First-principles data

Compound, Symmetry, Method, Energy above the ground-state hull [meV/atom], Crystallographic density Dx [g cm⁻³], Formation energy E_f calculated with spin–orbit coupling (SOC) [eV/atom]
CaLi2At4, "C2/m, #12", r²SCAN+rVV10, 26, 5.93, -1.177